Computed values

At the r²SCAN level, monoclinic Ba<sub>3</sub>Pt<sub>2</sub>Zn<sub>2</sub>As<sub>4</sub> (C2/m, No. 12) shows a unit cell volume of 538.6 Å³ and a number of atoms in the cell of 22.
At the r²SCAN level, hexagonal ErHg<sub>3</sub> (P6<sub>3</sub>/mmc, No. 194) shows a unit cell volume (Z = 2) of 182.7 Å³.
According to GGA-PBEsol, tetragonal ThPt<sub>2</sub>B<sub>2</sub>C (I4/mmm, No. 139) has a unit cell volume of 156.6 Å³ and a number of formula units Z of 2.
According to OFR2, tetragonal Zr<sub>5</sub>TiSn<sub>2</sub> (I4/mmm, No. 139) has a unit cell volume of 338.1 Å³ and a number of formula units Z of 2.
At the r²SCAN level, rhombohedral TiBH (R-3m, No. 166) shows a unit cell volume (hexagonal axes, Z = 12) of 281.2 Å³.
According to GGA-PBEsol, monoclinic CsMgAlP<sub>2</sub> (C2/m, No. 12) has a unit cell volume of 540.1 Å³ and a number of formula units Z of 4.
According to r²SCAN, tetragonal CsNaMn<sub>4</sub>P<sub>4</sub> (I4mm, No. 107) has a unit cell volume of 461.8 Å³, a number of formula units Z of 2 and a volume per atom of 23.09 Å³.
According to LAK, tetragonal Ge<sub>2</sub>Si<sub>5</sub>C (I-4, No. 82) has a unit cell volume of 289.5 Å³, a number of formula units Z of 2 and a volume per atom of 18.10 Å³.
According to r²SCAN, tetragonal BaSm<sub>2</sub>MgO<sub>5</sub> (P4/mbm, No. 127) has a unit cell volume (18 atoms) of 259.0 Å³.
At the GGA-PBEsol level, hexagonal molybdenum triselenide (P6<sub>3</sub>22, No. 182) shows a unit cell volume of 179.1 Å³, a number of atoms in the cell of 8 and a volume per atom of 22.38 Å³.
At the GGA-PBEsol level, trigonal ordered In<sub>0.5</sub>Al<sub>0.5</sub>As (P-3m1, No. 164) shows a unit cell volume of 82.12 Å³ and a number of atoms in the cell of 4.
At the GGA-PBEsol level, monoclinic LuYTa<sub>2</sub>O<sub>8</sub> (P2, No. 3) shows a unit cell volume of 142.9 Å³ and a number of formula units Z of 1.
At the revPBE+D3 level, cubic gadolinia (Ia-3, No. 206) shows a unit cell volume (80 atoms) of 1254 Å³.
At the optB88-vdW level, RuSi2 (Fm-3m) shows a unit cell volume (Z = 4) of 186.9 Å³.
According to LDA, orthorhombic Ca<sub>3</sub>SiO (Imma, No. 74) has a unit cell volume of 391.2 Å³ and a number of formula units Z of 4.
At the GGA-PBEsol level, trigonal ordered Hf<sub>0.5</sub>Ti<sub>2.5</sub>C<sub>2</sub> (P3m1, No. 156) shows a unit cell volume of 124.8 Å³ and a number of atoms in the cell of 10.
According to MACE-MPA-0 (machine-learned potential), trigonal Au<sub>3</sub>Bi<sub>2</sub>PS<sub>6</sub> (P-3m1, No. 164) has a unit cell volume of 246.8 Å³ and a number of formula units Z of 1.
At the r²SCAN level, HfNbN2 (P4/mmm) shows a unit cell volume (4 atoms) of 44.68 Å³.
At the GGA-PBEsol level, trigonal Pt<sub>2</sub>In<sub>3</sub> (P-3m1, No. 164) shows a unit cell volume of 99.14 Å³ and a number of formula units Z of 1.
At the HSE level, orthorhombic Sr<sub>2</sub>CdAs<sub>2</sub> (Cmc2<sub>1</sub>, No. 36) shows a unit cell volume (Z = 4) of 580.0 Å³ and a volume per atom of 29.00 Å³.
At the GGA-PBEsol level, orthorhombic Hg<sub>6</sub>S<sub>5</sub>Se (Pmm2, No. 25) shows a unit cell volume (Z = 1) of 310.9 Å³ and a volume per atom of 25.91 Å³.
According to r²SCAN, Zr8N7 (Fm-3m) has a unit cell volume (Z = 4) of 772.8 Å³.
According to GGA-PBE, rhombohedral LuIn<sub>2</sub>GaO<sub>6</sub> (R3, No. 146) has a unit cell volume (hexagonal axes) of 375.5 Å³, a number of formula units Z of 3 and a volume per atom of 12.52 Å³.
According to SG4, orthorhombic lead diselenide (Pnnm, No. 58) has a unit cell volume (Z = 2) of 184.8 Å³.
According to PET-OMat-S (machine-learned potential), rhombohedral lead hafnate (R-3, No. 148) has a unit cell volume (hexagonal axes) of 538.6 Å³ and a number of atoms in the cell of 30.
According to MACE-MPA-0 (machine-learned potential), tetragonal BaMn<sub>2</sub>P<sub>2</sub> (I4/mmm, No. 139) has a unit cell volume of 185.5 Å³ and a number of atoms in the cell of 10.
At the r2SCANh level, B2 barium telluride shows a unit cell volume of 76.01 Å³ and a number of formula units Z of 1.
According to r²SCAN, B4H16NaSc (Cmcm) has a unit cell volume of 852.7 Å³ and a number of atoms in the cell of 88.
According to MACE-MPA-0 (machine-learned potential), orthorhombic CrNbO<sub>2</sub>S<sub>2</sub> (Cmmm, No. 65) has a unit cell volume of 184.3 Å³ and a number of atoms in the cell of 12.
At the r²SCAN level, La4Si7 (C2221) shows a unit cell volume of 1020 Å³, a number of formula units Z of 4 and a volume per atom of 23.19 Å³.
At the LDA level, tetragonal KSr<sub>2</sub>NSe (P4/mmm, No. 123) shows a unit cell volume (Z = 1) of 125.6 Å³.
At the GGA-PBEsol level, CaZrV2O8 (I-4m2) shows a unit cell volume (24 atoms) of 298.9 Å³.